Simulation summary

According to r2SCAN+rVV10 with HSE06 band edges, orthorhombic Hf3AlN(010) deposited on cubic BaS(100) (remark: this method failed a lab check: a barrier's change between two metals on one substrate) has a Schottky barrier height for electrons of 0.13 eV and a Schottky barrier height for holes of 2.93 eV.

According to r2SCAN+rVV10 with HSE06 band edges, Heusler Co2FeSi(110) deposited on orthorhombic Sc2Se3(001) (remark: this method failed a lab check: a barrier's change between two metals on one substrate) has a Schottky barrier height for electrons of 0.19 eV and a Schottky barrier height for holes of 1.06 eV.

At the r2SCAN with HSE06 band edges level, a film of Ti2Ga on GaP(110) (remark: this method failed its lab check) shows a Schottky barrier height for electrons of 1.08 eV and a Schottky barrier height for holes of 1.15 eV.

According to r2SCAN with HSE06 band edges, a film of Pd3Sn on AlN(0001) (remark: this method failed its lab check) has a Schottky barrier height for electrons of 2.56 eV and a Schottky barrier height for holes of 3.05 eV.